{"formula": "CdF6NiRb2", "sg": "Fm-3m, #225", "xc": "r²SCAN+U", "mean Ni spin magnetic moment including the spin polarization it induces [μB]": 2}